Computed values

| crystal | space group | functional | result |
|---|---|---|---|
| ReCs2OCl5 | I4mm | r2SCAN+rVV10 | magnitude of the Re quadrupole coupling constant 1289 MHz; highest NQR transition frequency for Re 387 MHz; main component Vzz of the EFG tensor at O -6.35 ×10²¹ V/m²; O quadrupolar asymmetry parameter ηQ 0.00; magnitude of the O quadrupole coupling constant 3.93 MHz; highest NQR transition frequency for O 1.18 MHz |
| CsGeF5 | Imma | r2SCAN | magnitude of the Ge quadrupole coupling constant 78.6 MHz; highest NQR transition frequency for Ge 13.1 MHz |
| USr2Na2S6 | C2/m | r2SCAN+rVV10 | magnitude of the Sr quadrupole coupling constant 25.8 MHz; highest NQR transition frequency for Sr 4.30 MHz; main component Vzz of the EFG tensor at U 4.73 ×10²¹ V/m²; U quadrupolar asymmetry parameter ηQ 0.56 |
| In2CuLa | I4/mmm | r2SCAN | magnitude of the Cu quadrupole coupling constant 2.89 MHz; highest NQR transition frequency for Cu 1.44 MHz |